Calculated properties

Task: estimate the r2SCAN+rVV10 result for Li₂BaSnTe₄ [I4̄2m].
Answer: mean energy of the filled tellurium 5s states measured from the valence band edge -10.50 eV, Te 5p orbital occupancy per atom 4.9 and mean energy of the filled tellurium 5p states measured from the valence band edge -1.81 eV